Calculated properties

When Ba$_2$PtO$_2$ (#87) is calculated with hybrid DFT (HSE06), the unit cell volume is 417.4 Å³ and the number of atoms in the cell is 20.
We ran SOGGA on zinc metatitanate (#36) and found that its unit-cell volume is 208.8 Å³, its number of atoms in the cell is 20 and its volume per atom is 10.44 Å³.
We ran DFT-PBE on titanium nitride (#194) and found that its unit cell volume (4 atoms) is 38.37 Å³.
We ran MACE-MPA-0 (machine-learned potential) on Hf$_2$Sn (#139) and found that its unit cell volume is 129.9 Å³ and its number of formula units Z is 2.
When Cr$_4$SiB$_4$ (#115) is calculated with DFT-PBE, the volume of the unit cell is 78.12 Å³ and the number of atoms in the cell is 9.
We ran DFT (r2SCAN) on LaLu$_2$In (#123) and found that its conventional cell volume (4 atoms) is 116.7 Å³.
When Fe3Co3Pt2 (Fmmm) is calculated with EAM (force field), the cell volume V is 379.5 Å³ and the number of atoms in the cell is 32.
When NbCuAl (#194) is calculated with DFT-PBEsol, the cell volume (6 atoms) is 88.65 Å³ and the volume per atom is 14.78 Å³.
We ran DFT (r2SCAN) on Ni5Cu (P-6m2) and found that its cell volume (6 atoms) is 64.15 Å³.
When Sc$_2$MnAgC (#123) is calculated with DFT (r2SCAN), the volume of the unit cell is 81.78 Å³ and the number of atoms in the cell is 5.
We ran r2SCAN+rVV10 on Hg3Ga2Se6 (R3) and found that its cell volume (hexagonal axes) is 895.0 Å³ and its number of atoms in the cell is 33.
When Ru3Pt2Ni (P4/mmm) is calculated with DFT (r2SCAN), the unit-cell volume (6 atoms) is 81.51 Å³.
When Na$_2$Li$_2$ZrSO$_3$ (#8) is calculated with hybrid DFT (HSE06), the unit cell volume is 242.4 Å³ and the number of formula units Z is 2.
We ran r2SCAN+rVV10 on PbSn2As3 (C2/m) and found that its unit cell volume is 679.7 Å³ and its number of formula units Z is 4.
When MgZn$_4$S$_3$Se$_2$ (#160) is calculated with DFT-PBEsol, the cell volume (hexagonal axes) is 634.5 Å³ and the number of formula units Z is 3.
We ran SevenNet-0 (machine-learned potential) on WPd$_2$ (#71) and found that its volume of the unit cell is 91.26 Å³ and its number of atoms in the cell is 6.
We ran DFT-PBEsol on Cu2GeSe2Te (Imm2) and found that its unit cell volume (Z = 2) is 273.5 Å³.
When Fe$_3$Co$_4$PtPd$_4$ (#25) is calculated with EAM (force field), the unit cell volume is 154.4 Å³ and the number of formula units Z is 1.
We ran PET-OMAD-S+D3(BJ) (machine-learned potential) on InGaSe$_2$ (#8) (remark: doubtful: it relaxed to a cell whose proportions differ from the given one's by over 8%) and found that its volume of the unit cell is 177.6 Å³ and its number of formula units Z is 2.
When Tl$_3$GaCl$_6$ (#14) is calculated with DFT-PBE, the cell volume V (20 atoms) is 620.0 Å³ and the volume per atom is 31.00 Å³.
We ran r2SCAN+rVV10 on CuIn3Se5 (P1) and found that its conventional cell volume is 240.0 Å³, its number of formula units Z is 1 and its volume per atom is 26.67 Å³.
We ran DFT (r2SCAN) on MgZn$_3$P$_2$S (#123) and found that its unit-cell volume (7 atoms) is 130.5 Å³ and its volume per atom is 18.65 Å³.
We ran PET-OMAD-S (machine-learned potential) on silver(I) oxide (#227) and found that its cell volume is 824.8 Å³ and its number of formula units Z is 8.
We ran CHGNet 0.3.0 (machine-learned potential) on Ni2Fe (P2/m) and found that its unit cell volume (Z = 2) is 65.74 Å³.
We ran MS-B86bl on SrCa$_2$LaNi (#123) and found that its cell volume is 187.2 Å³, its number of atoms in the cell is 5 and its volume per atom is 37.45 Å³.
We ran DFT (r2SCAN) on Ba2SrY3Ag3Ga3 (Imm2) and found that its unit cell volume is 657.4 Å³ and its number of atoms in the cell is 24.
We ran DFT (r2SCAN) on Hf3InN (Cmcm) and found that its volume of the conventional unit cell is 353.8 Å³, its number of atoms in the cell is 20 and its volume per atom is 17.69 Å³.
When Cu$_4$ZnO$_3$ (#5) is calculated with DFT (r2SCAN), the unit cell volume is 1795 Å³, the number of formula units Z is 20 and the volume per atom is 11.22 Å³.
We ran DFT-PBEsol on TaCu$_3$Al$_2$ (#194) and found that its cell volume V is 161.9 Å³ and its number of formula units Z is 2.
When ScRh2Bi (Fm-3m) is calculated with DFT (r2SCAN), the unit cell volume (16 atoms) is 280.5 Å³.
We ran PET-OMAD-S (machine-learned potential) on Cs$_2$CaCl$_2$IBr (#63) and found that its cell volume V (Z = 4) is 1059 Å³.
When Fr$_2$Ga$_2$P$_2$O (#12) is calculated with DFT (r2SCAN), the conventional cell volume (14 atoms) is 365.5 Å³.